First-principles data

Compound  Symmetry  Functional  Remark  Result
KNb₀.₅Ta₀.₅O₃/Na₀.₅K₀.₅NbO₃ heterojunction, pseudomorphic on SrTiO₃(001)  -  a dielectric-dependent hybrid + SOC  this method failed a lab check: barrier for electrons  CBM of Na0.5K0.5NbO3 relative to KNb0.5Ta0.5O3 -0.150 eV
PbLi₂GeSe₂S₂  Fmm2  DFT (LDA)  -  ΔEf -0.82 eV atom⁻¹